{"compound": "pyrochlore KOs2O6", "method": "r2SCAN0", "cell volume (Z = 8) [Å³]": 1010}
{"compound": "Zn2SeS", "space_group": "P-4m2", "method": "PBEsol", "cell volume (4 atoms) [Å³]": 83.13, "volume per atom [Å³]": 20.78}
{"compound": "Cd3STeSe", "space_group": "Cm", "method": "PBEsol", "cell volume (Z = 4) [Å³]": 691.7, "volume per atom [Å³]": 28.82}
{"compound": "CuS2O7", "space_group": "P-1", "method": "r2SCAN+U", "cell volume [Å³]": 272.8, "number of atoms in the cell": 20, "volume per atom [Å³]": 13.64}
{"compound": "BaY", "space_group": "Cmmm", "method": "r2SCAN+D3(BJ)", "cell volume (4 atoms) [Å³]": 168.6}
{"compound": "ordered AlTe0.5S0.5", "space_group": "P4/mmm", "method": "r2SCAN-L", "cell volume (4 atoms) [Å³]": 85.41}
{"compound": "Hg3Se2Te", "space_group": "P3m1", "method": "optPBE-vdW", "cell volume [Å³]": 199.9, "number of formula units Z": 1, "volume per atom [Å³]": 33.31}
{"compound": "Hf2SnC MAX phase", "method": "optB88-vdW", "cell volume (8 atoms) [Å³]": 140.4, "volume per atom [Å³]": 17.55}
{"compound": "C8H6Te2", "space_group": "P21/c", "method": "HSE06+D3(BJ)", "cell volume [Å³]": 416.2, "number of atoms in the cell": 32}
{"compound": "BaAu2TiTe4", "space_group": "I222", "method": "PBEsol", "cell volume (16 atoms) [Å³]": 500.9}
{"compound": "YPt2Pd", "space_group": "Cmmm", "method": "PET-OMat-S (machine-learned potential)", "cell volume (Z = 2) [Å³]": 139.9, "volume per atom [Å³]": 17.49}
{"compound": "Zn3STe2", "space_group": "Cm", "method": "PET-OMat-S (machine-learned potential)", "cell volume [Å³]": 629.5, "number of formula units Z": 4, "volume per atom [Å³]": 26.23}